Crystal, Space group, Method, Result
RbGeH3, P21/m, r²SCAN, unit-cell volume 189.0 Å³; number of atoms in the cell 10; volume per atom 18.90 Å³
CaNiGa2, Cmcm, r2SCAN+rVV10, unit-cell volume (16 atoms) 283.2 Å³; volume per atom 17.70 Å³
LiAlH4, Cmmm, r²SCAN, unit-cell volume (Z = 2) 103.0 Å³
As2TeSe2, Cm, r²SCAN, unit-cell volume 330.8 Å³; number of atoms in the cell 10